crystal & space group & system & theory & result \\
\hline
Ho3Co2Ge3 & Cmcm & - & r2SCAN meta-GGA & energy above hull 0.0 meV/atom; states at Fermi level 0.32 per eV per atom; unenhanced Sommerfeld coefficient 6.08 mJ/(mol K²); density 9.24 g/cm³; net moment without 4f moments 0.00 μB per formula unit \\
SrNiPt & P-6m2 & - & r2SCAN meta-GGA & energy above hull 99 meV/atom; cohesive energy 4.55 eV/atom; states at Fermi level 0.41 per eV per atom; unenhanced Sommerfeld coefficient 2.88 mJ/(mol K²); density 8.74 g/cm³; formation energy with spin-orbit coupling -0.479 eV/atom \\
Ni4AlSi3 & P-6m2 & - & r2SCAN, harmonic & ratio of the lowest phonon gap's upper edge to its lower (1 if there is no gap) by r2SCAN 1.17; zero-point energy by r2SCAN 45.7 meV per atom; vibrational entropy at 298 K by r2SCAN 196.8 J/(mol K) \\
Ba2Pt4Sb3As & P-4m2 & - & r2SCAN meta-GGA & energy above hull 23 meV/atom; cohesive energy 4.61 eV/atom; states at Fermi level 0.55 per eV per atom; unenhanced Sommerfeld coefficient 13.1 mJ/(mol K²); density 10.53 g/cm³; formation energy with spin-orbit coupling -0.850 eV/atom \\
ScCoP & Pnma & - & r2SCAN meta-GGA & energy above hull 0.0 meV/atom; cohesive energy 5.20 eV/atom; states at Fermi level 0.30 per eV per atom; unenhanced Sommerfeld coefficient 2.16 mJ/(mol K²); density 5.46 g/cm³ \\
CuCrTeO6 & P42nm & - & r2SCAN meta-GGA & energy above hull 20 meV/atom; cohesive energy 4.31 eV/atom; states at Fermi level 0.36 per eV per atom; unenhanced Sommerfeld coefficient 7.56 mJ/(mol K²); density 6.07 g/cm³; formation energy with spin-orbit coupling -1.331 eV/atom \\
Mn2CrSbO6 & P21/c & - & r2SCAN+U & vibrational entropy (50 K) 9 J/(mol K); vibrational entropy (100 K) 42 J/(mol K); vibrational entropy (200 K) 120 J/(mol K); vibrational entropy (298 K) 189 J/(mol K); vibrational entropy (600 K) 339 J/(mol K); vibrational entropy (1000 K) 460 J/(mol K) \\
MgCu2Al & P63/mmc & - & r2SCAN meta-GGA & energy above hull 46 meV/atom; cohesive energy 3.47 eV/atom; states at Fermi level 0.25 per eV per atom; unenhanced Sommerfeld coefficient 2.36 mJ/(mol K²); density 5.03 g/cm³ \\
VSn3S7Se & P3m1 & -1% equibiaxial strain in (0001) & PBEsol+DMFT & electronic heat capacity coefficient γ 67.19 mJ/(mol K²) \\
IrOs2Te6 & Pbca & - & r2SCAN, harmonic & vibrational entropy at 298 K by r2SCAN 318.6 J/(mol K); highest phonon at Γ without the LO shift by r2SCAN 206 cm⁻¹; most imaginary phonon (negative, or 0 if there is none) by r2SCAN 0 cm⁻¹; lowest optical phonon at Γ (negative if imaginary) by r2SCAN 42 cm⁻¹; mean phonon frequency by r2SCAN 147 cm⁻¹; zero-point energy by r2SCAN 27.4 meV per atom \\
Pu2TcIn & P4/mmm & - & r2SCAN meta-GGA & energy above hull 77 meV/atom; cohesive energy 4.01 eV/atom; states at Fermi level 1.19 per eV per atom; unenhanced Sommerfeld coefficient 11.20 mJ/(mol K²); density 12.78 g/cm³; formation energy with spin-orbit coupling -0.245 eV/atom \\
LaHfN2 & R-3m & - & r2SCAN meta-GGA & energy above hull 0.0 meV/atom; cohesive energy 6.74 eV/atom; states at Fermi level 0.27 per eV per atom; unenhanced Sommerfeld coefficient 2.52 mJ/(mol K²); density 10.02 g/cm³; formation energy with spin-orbit coupling -1.774 eV/atom \\